Simulation summary

At the r2SCAN meta-GGA level, AgC2GaTi4 (P63/mmc) shows a magnetic moment of 0.59 μB/formula unit. According to r2SCAN meta-GGA, ScTiCuBe3 (R3m) has a net magnetic moment of 0.00 μB/formula unit.